Computed values

[HSEsol] cubic AlNbNi2 (Fm-3m, no. 225): cell volume V (Z = 4) = 204.8 Å³
[DFT-r2SCAN] Dy2Ru2O7 (Fd-3m): cell volume V = 1042 Å³, number of formula units Z = 8
[r2SCAN+U] MnFeCrTcO6 (R3): cell volume V (hexagonal axes) = 315.3 Å³, number of formula units Z = 3
[DFT-r2SCAN] orthorhombic Ge6TaZr2 (C222, no. 21): cell volume V (Z = 2) = 311.5 Å³
[PET-OMat-S (machine-learned potential)] spinel In2MgSe4: cell volume V = 1505 Å³, number of formula units Z = 8
[DFT-PBEsol] AlB2-type B2Ti: cell volume V (Z = 1) = 25.13 Å³
[MEAM (force field)] MoPt2 (Immm): cell volume V = 89.28 Å³, number of formula units Z = 2
[MACE-MPA-0 (machine-learned potential)] tetragonal MoNiRu2 (P4/mmm, no. 123): cell volume V (Z = 1) = 53.97 Å³
[DFT-PBEsol] orthorhombic CSiW2 (Imm2, no. 44): cell volume V = 100.4 Å³, number of atoms in the cell = 8
[vdW-DF-C09] tetragonal ordered Ti4FeZn0.5Cd0.5 (I4/mmm, no. 139): cell volume V = 365.7 Å³, number of atoms in the cell = 24, volume per atom = 15.24 Å³
[rev-vdW-DF2] orthorhombic BrI5Ti2 (Amm2, no. 38): cell volume V = 542.3 Å³, number of formula units Z = 2
[DFT-PBEsol] monoclinic Ag2Au7Cd (C2/m, no. 12): cell volume V (Z = 2) = 342.0 Å³, volume per atom = 17.10 Å³
[MACE-MPA-0 (machine-learned potential)] cubic LiO6OsSi2 (Fm-3m, no. 225): cell volume V = 454.9 Å³, number of atoms in the cell = 40
[HSE12+SOC] trigonal NScSnTi (P-3m1, no. 164): cell volume V (Z = 2) = 123.3 Å³
[optB88-vdW] vacancy-ordered double perovskite Cs2SnBr6 (Fm-3m): cell volume V = 1273 Å³, number of formula units Z = 4
[SCAN+rVV10] monoclinic CdISb (P21/m, no. 11): cell volume V = 231.3 Å³, number of atoms in the cell = 6